{"formula": "TiMnCo₂Ir₂Ga₂", "sg": "#115", "xc": "r²SCAN", "titanium electric field gradient (Vzz) [×10²¹ V/m²]": 0.28, "EFG asymmetry parameter η at the Ti site": 0.00, "magnitude of CQ(Ti) [MHz]": 1.68, "Ti NQR frequency ν_NQR (highest line) [MHz]": 0.359, "manganese electric field gradient (Vzz) [×10²¹ V/m²]": -0.30, "EFG asymmetry parameter η at the Mn site": 0.00}
{"formula": "ThNBr (thorium nitride bromide)", "sg": "#129", "xc": "r2SCAN+rVV10", "√⟨u²⟩ per Cartesian component for Th at 298 K [Å]": 0.072, "√⟨u²⟩ per Cartesian component for N at 298 K [Å]": 0.081, "√⟨u²⟩ per Cartesian component for Br at 298 K [Å]": 0.105}
{"formula": "In₄Bi₃", "sg": "#148", "xc": "r2SCAN+rVV10", "remark": "metallic, and in good metals electrons carry most of the heat", "K/μ": 5.15, "vl [km s⁻¹]": 2.48, "transverse speed of sound [km s⁻¹]": 0.97, "average sound velocity [km s⁻¹]": 1.10, "θ_Debye [K]": 106, "minimal lattice thermal conductivity (k_min) [W/mK]": 0.26}
{"formula": "CsMn₄S₈", "sg": "#166", "xc": "r²SCAN", "ρ [g/cc]": 2.92, "formation energy with respect to competing phases [meV/atom]": -24, "cohesive energy [eV/atom]": 3.80, "total density of states (TDOS) at EF [per eV per atom]": 0.28}
{"formula": "C7H8CdN4O5S", "sg": "P21", "xc": "r2SCAN+rVV10", "cadmium electric field gradient (Vzz) [×10²¹ V/m²]": -7.17, "EFG asymmetry parameter η at the Cd site": 0.36, "sulfur electric field gradient (Vzz) [×10²¹ V/m²]": -2.11, "EFG asymmetry parameter η at the S site": 0.49, "magnitude of CQ(S) [MHz]": 3.54, "S NQR frequency ν_NQR (highest line) [MHz]": 1.84}
{"formula": "Zn₂SnSiAs₄", "sg": "#82", "xc": "r²SCAN", "(∂Eg/∂T)_V at room temperature [meV/K]": -0.26, "electron-phonon zero-point renormalization of the band gap (fixed lattice) [meV]": -36, "constant-volume vibrational band-gap renormalisation at room temperature [meV]": -93}
{"formula": "Ta₅B₆ (010)", "sg": "#65", "case": "B-terminated, with Ta, Ta, B and B beneath", "xc": "r²SCAN", "mean tensile surface stress (τ11 + τ22)/2 [N/m]": 4.1}
{"formula": "amorphous Si₀.₅₃Zn₀.₁₈B₀.₁₆Al₀.₁₃O₁.₆₇₅", "xc": "r2SCAN+rVV10", "remark": "a learned potential made the glass", "harmonic cV at 500 K [J g⁻¹ K⁻¹]": 0.900, "harmonic cV at 600 K [J g⁻¹ K⁻¹]": 0.956}
{"formula": "CoPtF6", "sg": "R-3", "xc": "r2SCAN+U", "me* in the ab plane [m₀]": 4.9, "electron effective mass along the c axis [m₀]": 2.5}
{"formula": "BaAg₃In₂", "sg": "#191", "xc": "r²SCAN", "g(EF) [per eV per atom]": 0.57}
{"formula": "SrPt(PO4)2", "sg": "C2/c", "xc": "HSE", "computed E_gap [eV]": 3.5}
{"formula": "BaIn₂O₄", "sg": "#11", "case": "n-type conduction", "xc": "r2SCAN + spin-orbit coupling", "absolute Seebeck coefficient S(T = 300 K) at doping level N = 1e+18 cm⁻³ [μV K⁻¹]": -356, "absolute Seebeck coefficient S(T = 300 K) at doping level N = 1e+19 cm⁻³ [μV K⁻¹]": -170, "absolute Seebeck coefficient S(T = 300 K) at doping level N = 1e+20 cm⁻³ [μV K⁻¹]": -49}